[PET-OMAD-S (machine-learned potential)] Sc3AsTe2 (C2/c): cell volume (24 atoms) = 547.0 Å³
[PBEsol] As1 Mo13 Ta1 (P4/nmm): cell volume = 465.0 Å³, number of atoms in the cell = 30
[r2SCAN] Al1 As4 B1 Ga4 N2 (Cm): cell volume (Z = 2) = 414.4 Å³
[MACE-MPA-0 (machine-learned potential)] ordered Nb₀.₂₅Ta₀.₇₅O₂ (C2/m): cell volume (24 atoms) = 289.4 Å³, volume per atom = 12.06 Å³
[r2SCAN] SrNi5Si2 (Immm): cell volume (16 atoms) = 223.8 Å³
[rVV10] CuH4CoO4 (P-1): cell volume (10 atoms) = 82.89 Å³
[r2SCAN] Pt2SnBi (P-6m2): cell volume (4 atoms) = 86.52 Å³
[r2SCAN+rVV10] Hf1 Sb1 Se6 Ti1 (C2/m): cell volume = 919.4 Å³, number of formula units Z = 4
[SevenNet-0 (machine-learned potential)] ZrO2 (Pbcn): cell volume = 476.7 Å³, number of atoms in the cell = 36
[PBE+D3(BJ)] C3 Zr4 (R-3m): cell volume (hexagonal axes) = 305.7 Å³, number of atoms in the cell = 21, volume per atom = 14.56 Å³
[PET-MAD-S 1.6+D3(BJ) (machine-learned potential)] Zn3Si2GeP6 (C2): cell volume = 454.6 Å³, number of atoms in the cell = 24
[SG4] Ga1 Zr3 (Pm-3n): cell volume = 161.3 Å³, number of atoms in the cell = 8, volume per atom = 20.17 Å³
[PET-OMat-S (machine-learned potential)] Co1 Mo1 (Pm-3m): cell volume = 26.91 Å³, number of formula units Z = 1
[r2SCAN] Ca1 Na1 P2 Pt2 (Pmc2₁): cell volume = 235.3 Å³, number of atoms in the cell = 12, volume per atom = 19.61 Å³
[r2SCANh] Bi7 O48 Pd1 Pt1 Sc7 Sr16 (P-1): cell volume (80 atoms) = 1079 Å³
[PBE] La1 Pt3 Zn2 (Cmmm): cell volume = 223.7 Å³, number of formula units Z = 2
[mBEEF] Bi1 Hf1 Ni1 (F-43m): cell volume (12 atoms) = 233.4 Å³
[HSE06] Ge1 Ti1 (P2₁3): cell volume = 128.8 Å³, number of formula units Z = 4
[r2SCAN] Hf1 S4 Sr2 (I4/mmm): cell volume (Z = 2) = 361.0 Å³
[r2SCAN] Nb1 Pb1 Ti1 W1 (P4/nmm): cell volume (8 atoms) = 161.8 Å³
[r2SCAN] Al3 Cr1 Sc2 Ti2 (I-4m2): cell volume (16 atoms) = 269.8 Å³
[PET-OMat-S (machine-learned potential)] lacunar spinel Mo₄AlS₈ (F-43m): cell volume = 940.4 Å³, number of formula units Z = 4
[MACE-MPA-0 (machine-learned potential)] SrYO4 (Cm): cell volume = 183.9 Å³, number of atoms in the cell = 12
[r2SCAN] As6 Hf2 Sr3 Zr1 (C2/m): cell volume (24 atoms) = 594.2 Å³
[PBEsol] Ge1 Mo1 Si3 Ti1 (C2): cell volume (12 atoms) = 167.2 Å³, volume per atom = 13.93 Å³
[PBEsol] Pb3SrTa2Se9 (P-3m1): cell volume = 458.4 Å³, number of formula units Z = 1
[r2SCAN] Mo1 Si6 Ta2 (C222): cell volume = 252.7 Å³, number of atoms in the cell = 18
[r2SCAN+rVV10] Hf6 N2 O1 (P-31m): cell volume = 137.0 Å³, number of formula units Z = 1, volume per atom = 15.22 Å³
[PET-MAD-S 1.6 (machine-learned potential)] Ca2MgGa3 (R-3m): cell volume (hexagonal axes) = 395.3 Å³, number of formula units Z = 3, volume per atom = 21.96 Å³
[HSEsol] Ba4La4Sb3As (Amm2): cell volume = 865.1 Å³, number of formula units Z = 2
[optB88-vdW] Ba1 Cl1 P1 Sr1 (R3m): cell volume (hexagonal axes, 12 atoms) = 389.3 Å³, volume per atom = 32.44 Å³
[PBEsol] Nb1 Sn1 Ti2 (Ama2): cell volume = 281.9 Å³, number of atoms in the cell = 16